{"formula": "AgCuHgSiS4", "sg": "I-4, no. 82", "xc": "PBEsol", "E_f [eV per atom]": -0.4}
{"formula": "TlSbF4", "sg": "C2", "xc": "r2SCAN", "remark": "doubtful: two programs disagree under PBEsol", "effective mass of electrons [mₑ]": 0.95}